When tetragonal Ru4PtAl5 (P4/mmm) is calculated with PBEsol+DMFT, the Sommerfeld coefficient γ is 18.66 mJ/(mol K²).
We ran DFT-r2SCAN on hexagonal V5Ge3B (P6_3/mcm) and found that its C_V,m at 50 K is 22.5 J/(mol K), its C_V,m at 100 K is 90.0 J/(mol K), its C_V,m at 200 K is 164.7 J/(mol K), its C_V,m at 298 K is 192.6 J/(mol K), its C_V,m at 600 K is 215.1 J/(mol K) and its C_V,m at 1000 K is 221.4 J/(mol K).
We ran DFT-r2SCAN on orthorhombic ZrTa3B4 (Pmm2) and found that its hull distance is 25 meV per atom, its atomization energy per atom is 7.63 eV per atom, its Fermi-level density of states is 0.22 per eV per atom, its bare linear specific-heat coefficient γ_b is 4.08 mJ/(mol K²), its ρ is 11.96 g/cc and its ΔE_f with SOC is -0.840 eV per atom.
We ran DFT-r2SCAN on tetragonal Fe3Co4Pt (P4/mmm) and found that its hull distance is 50 meV per atom, its atomization energy per atom is 4.99 eV per atom, its Fermi-level density of states is 0.54 per eV per atom, its bare linear specific-heat coefficient γ_b is 10.16 mJ/(mol K²), its ρ is 10.45 g/cc and its ΔE_f with SOC is -0.163 eV per atom.
When rhombohedral PdAg6 (R-3m) is calculated with DFT-r2SCAN, the hull distance is 36 meV per atom, the atomization energy per atom is 3.05 eV per atom, the Fermi-level density of states is 0.24 per eV per atom, the bare linear specific-heat coefficient γ_b is 3.92 mJ/(mol K²) and the ρ is 10.51 g/cc.
When cubic IrCu (Pm-3m) is calculated with PBEsol+DMFT, the Sommerfeld coefficient γ is 12.220 mJ/(mol K²).
We ran DFT-r2SCAN on tetragonal Sc3Pd12Cu (P4/mmm) and found that its hull distance is 19 meV per atom, its atomization energy per atom is 4.73 eV per atom, its Fermi-level density of states is 0.82 per eV per atom, its bare linear specific-heat coefficient γ_b is 31.0 mJ/(mol K²) and its ρ is 9.99 g/cc.
When MnAl2Ge (Cmcm) (+3% biaxial strain in the (010) plane, other dimensions held) is calculated with PBEsol+DMFT, the Sommerfeld coefficient γ is 10.808 mJ/(mol K²).
We ran DFT-r2SCAN on monoclinic Mg2RhGa3 (C2/c) and found that its hull distance is 93 meV per atom, its atomization energy per atom is 3.24 eV per atom, its Fermi-level density of states is 0.22 per eV per atom, its bare linear specific-heat coefficient γ_b is 3.18 mJ/(mol K²) and its ρ is 5.97 g/cc.
When monoclinic CaCuMnTe3 (P2_1/m) is calculated with r2SCAN+rVV10, the entropy of lattice vibrations at 50 K is 42.6 J/(mol K), the entropy of lattice vibrations at 100 K is 109.2 J/(mol K), the entropy of lattice vibrations at 200 K is 199.8 J/(mol K), the entropy of lattice vibrations at 298 K is 257.4 J/(mol K), the entropy of lattice vibrations at 600 K is 360.0 J/(mol K) and the entropy of lattice vibrations at 1000 K is 436.2 J/(mol K).
We ran DFT-r2SCAN on FeSb2 (I4/mcm) and found that its hull distance is 247 meV per atom, its atomization energy per atom is 3.00 eV per atom, its Fermi-level density of states is 0.45 per eV per atom, its bare linear specific-heat coefficient γ_b is 3.15 mJ/(mol K²), its ρ is 8.07 g/cc and its ΔE_f with SOC is 0.251 eV per atom. In the lab, FeSb2 (Pnnm) shows a formation enthalpy of -15.1 kJ/mol (298 K). In the lab, FeSb2 (seinajokite, marcasite type, Pnnm) shows a density of 8.27 g/cm³.
We ran DFT-r2SCAN on MgRh3Zn2 (P4/mmm) and found that its hull distance is 5 meV per atom, its atomization energy per atom is 3.94 eV per atom, its Fermi-level density of states is 0.48 per eV per atom, its bare linear specific-heat coefficient γ_b is 6.78 mJ/(mol K²) and its ρ is 9.31 g/cc.
When orthorhombic Cu2Zn4Al (Cmmm) is calculated with DFT-r2SCAN, the hull distance is 69 meV per atom, the atomization energy per atom is 2.52 eV per atom, the Fermi-level density of states is 0.20 per eV per atom, the bare linear specific-heat coefficient γ_b is 3.22 mJ/(mol K²) and the ρ is 7.35 g/cc.
When Y2Rh4Ge3Sb (P-4m2) is calculated with DFT-r2SCAN, the hull distance is 85 meV per atom, the atomization energy per atom is 5.28 eV per atom, the Fermi-level density of states is 0.40 per eV per atom, the bare linear specific-heat coefficient γ_b is 9.4 mJ/(mol K²), the ρ is 8.44 g/cc and the ΔE_f with SOC is -0.859 eV per atom.
We ran DFT-r2SCAN on orthorhombic ScZr2NiCu2In3 (Amm2) and found that its hull distance is 20 meV per atom, its atomization energy per atom is 4.30 eV per atom, its Fermi-level density of states is 0.47 per eV per atom, its bare linear specific-heat coefficient γ_b is 10.08 mJ/(mol K²) and its ρ is 7.72 g/cc.
We ran DFT-r2SCAN on tetragonal Sc3MgPd2 (P4/mmm) and found that its hull distance is 26 meV per atom, its atomization energy per atom is 4.28 eV per atom, its Fermi-level density of states is 0.63 per eV per atom, its bare linear specific-heat coefficient γ_b is 8.94 mJ/(mol K²) and its ρ is 5.27 g/cc.